Computed values

Crystal	Symmetry	Functional	Mean distance d_avg of the 3 nearest atoms from the S site [angstrom]
Cr1 Pd1 S4	P2/m, No. 10	r2SCAN+rVV10	2.379